| Crystal | Space group | System | observed | Functional | Remark | Result |
|---|---|---|---|---|---|---|
| monoclinic Sr2Sb2O2Te3 | C2/m, #12 | p-type carriers | - | HSE06 with spin–orbit coupling | - | S (900 K, doping 1e+19 cm⁻³) 306 μV/K; S (900 K, doping 1e+20 cm⁻³) 187 μV/K |
| rocksalt cobalt monoxide | Fm-3m, #225 | transition: Néel | Néel temperature 291 K (rocksalt, bulk, approximate) | r²SCAN+U fit to orders, Monte Carlo | - | Néel temperature from energy mapping 283 K |
| triclinic SrPS4 | P-1, #2 | - | - | r²SCAN+rVV10 | - | hole effective mass at 11 degrees from the crystallographic a direction 0.50 m_0; hole effective mass at 11° from the normal to the ac plane 1.5 m_0; hole effective mass at 11° from the c* axis 1.9 m_0 |
| tetragonal Rh2FeIn | P4/mmm, #123 | - | - | r2SCAN | - | magnetic moment per atom 0.0 μ_B/atom |
| Pb2MnF11 | Ibam | - | - | r2SCAN | - | Mn–F nearest-neighbor distance 1.82 angstrom; Pb–F nearest-neighbor distance 2.02 angstrom |
| orthorhombic Na2AmO2(BO3) | Cmcm, #63 | - | - | r2SCAN | - | distance to the convex hull 5 meV per atom; crystal binding energy relative to isolated atoms 5.18 eV per atom; mass density 5.63 g/cm3; formation energy with SOC -2.479 eV per atom |
| hexagonal MnAuAl | P63/mmc, #194 | - | - | r2SCAN | - | calculated energy gap 0.0 eV |
| rhombohedral Y6TcO12 | R-3, #148 | - | - | r2SCAN | - | effective mass of holes in the a–b plane 30 m_0; effective mass of holes in the c direction 3.3 m_0 |
| tetragonal SrMgAl3 | I-4m2, #119 | - | - | r2SCAN | - | DOS within ~0.2 eV of E_F 0.254 states/eV per atom; Hill shear modulus 41.16 GPa; isotropic Young's modulus in the Voigt–Reuss–Hill (VRH) scheme 97.64 GPa; elastic tensor component C11 91.65 GPa; elastic tensor component C12 32.14 GPa; elastic tensor component C13 25.61 GPa |
| monoclinic K3CaCe2O6 | C2/m, #12 | - | - | r²SCAN+U | - | occupation n_2p per O atom 5.0; DOS-weighted average of E − E_F over occupied O 2p states -3.48 eV |
| ThH2-structured Pt2Si(112)–Pt(001) interface | - | - | - | r²SCAN+rVV10 | - | W_sep 3.84 J/m^2; work of adhesion W_ad (at most 2γ_metal) 3.84 J/m^2; contact angle 58 deg; interface spacing 1.94 angstrom |
| tetragonal CsAgMgTe2 | I-4m2, #119 | - | - | mBEEF | - | calculated lowest direct band-gap energy E_dir 2.285 eV |
| monoclinic BaNdInO4 | P21/c, #14 | (100) surface plane, outermost layer O, subsurface Ba, from the bulk band edges | - | HSE06 | 4f levels left out | E_vac − E_CBM 2.7 eV |
| monoclinic LaAu(CO3)2 | C2/c, #15 | - | - | r2SCAN | - | mean Bader charge on lanthanum atoms 2.35 e; mean Bader charge on gold atoms 0.52 e; mean Bader charge on carbon atoms 2.39 e; mean Bader charge on oxygen atoms -1.27 e |
| monoclinic HfAu4Hg | C2/m, #12 | - | - | GAM | - | E_form 0.0 eV per atom |
| BiNbO4 | C2/c | (010) surface, 16.8 Å film | - | r²SCAN+D3(BJ)-ATM | - | surface energy σ 1.0 J/m^2 |
| orthorhombic SrCaSn | Pnma, #62 | antisite Ca on the Sr sublattice, at the chemical potential limit most favorable to the defect | - | r²SCAN with HSE06 band edges | - | defect formation energy of the 0 charge state for E_F at the valence band edge 0.06 eV |
| monoclinic Dy5Tc2O12 | C2/m, #12 | - | - | r2SCAN | - | hole effective mass at 2 degrees from the crystallographic a direction 2.2 m_0; hole effective mass along the b axis 9.0 m_0; hole effective mass at 2° from the c* axis 10 m_0 |
| Cs2K4Be2O5 | C2/m | - | - | r2SCAN | - | electron effective mass m* along a direction tilted 18° from the reciprocal axis a* 0.41 m_0; conduction-band effective mass normal to that direction 0.46 m_0 |
| tetragonal W3Te | P4/nmm, #129 | - | - | r2SCAN | - | incompressibility 68 GPa |
| monoclinic Cu2HgSiTeS3 | Cm, #8 | - | - | r2SCAN | - | elastic stiffness C11 128 GPa; elastic stiffness C12 34.1 GPa; elastic stiffness C13 56.5 GPa; elastic stiffness C22 102 GPa; elastic stiffness C23 60.5 GPa; elastic stiffness C33 88.9 GPa |
| rhombohedral TiAlO3 | R3m, #160 | - | - | LDA | - | largest atomic spin magnetic moment 0.761 μ_B |
| tetragonal La2Pd5Si2 | P4/mmm, #123 | - | - | r2SCAN | - | partial DOS of La 5d states at E_F per eV and La atom 0.55; partial DOS of La 4f states at E_F per eV and La atom 0.053; partial DOS of Pd 4d states at E_F per eV and Pd atom 0.22; partial DOS of Si 3p states at E_F per eV and Si atom 0.51 |
| rhombohedral TaW2Se4S2 | R3m, #160 | - | - | r²SCAN+rVV10 | - | incompressibility 54 GPa |